DFT results

Crystal & Symmetry & Functional & Result \\
\hline
NaPbCu$_{2}$Br$_{6}$ & C2/c, no. 15 & r2SCAN+U+rVV10 & volume of the unit cell 1165 Å³; number of formula units Z 4; volume per atom 29.13 Å³ \\
Sr$_{8}$Fe$_{3}$N$_{8}$ & C2/m, no. 12 & r2SCAN & unit cell volume (Z = 2) 714.4 Å³ \\
Si$_{3}$P$_{4}$ & C2/m, no. 12 & HSE06 & conventional cell volume (Z = 4) 614.0 Å³; volume per atom 21.93 Å³ \\
CeZnMg & P6$_{3}$/mmc, no. 194 & PBEsol & unit-cell volume 127.6 Å³; number of formula units Z 2 \\
Zn$_{2}$SeTe & R3m, no. 160 & Stillinger-Weber (force field) & volume of the unit cell (hexagonal axes) 307.6 Å³; number of atoms in the cell 12 \\
Cs$_{2}$La$_{2}$PaSe$_{6}$ & C2/m, no. 12 & r2SCAN+rVV10 & unit cell volume 830.9 Å³; number of atoms in the cell 22; volume per atom 37.77 Å³ \\
Sc$_{3}$Zr$_{2}$N & P6$_{3}$/mmc, no. 194 & r2SCAN & conventional cell volume (12 atoms) 237.7 Å³; volume per atom 19.81 Å³ \\
zinc-blende InSb & F-43m & WC & unit cell volume (Z = 4) 274.2 Å³ \\
Tl$_{3}$ClBr$_{2}$ & Immm, no. 71 & PBEsol & unit-cell volume 409.0 Å³; number of atoms in the cell 12 \\
Zr$_{3}$Mn$_{3}$Ge$_{2}$Si & P-62m, no. 189 & PBE & unit cell volume (9 atoms) 147.6 Å³ \\
MgMn$_{5}$S$_{3}$Se$_{3}$ & P3m1, no. 156 & PBE & unit-cell volume (12 atoms) 291.8 Å³ \\
Bi$_{3}$InSe$_{6}$ & Pm, no. 6 & r2SCAN+rVV10 & unit cell volume 281.6 Å³; number of formula units Z 1; volume per atom 28.16 Å³ \\
AlTlP$_{2}$ & I-42d, no. 122 & r2SCAN & unit cell volume 378.0 Å³; number of atoms in the cell 16; volume per atom 23.62 Å³ \\
Cu2ZnSiS4 & Pmn21 & PET-MAD-S 1.6 (machine-learned potential) & unit cell volume (16 atoms) 287.0 Å³; volume per atom 17.94 Å³ \\
CuAl$_{2}$O$_{4}$ & Cm, no. 8 & r2SCAN+U & unit-cell volume 789.6 Å³; number of atoms in the cell 84 \\
Lu$_{2}$HfIn$_{5}$ & Cmmm, no. 65 & PBEsol & cell volume V 362.6 Å³; number of atoms in the cell 16; volume per atom 22.66 Å³ \\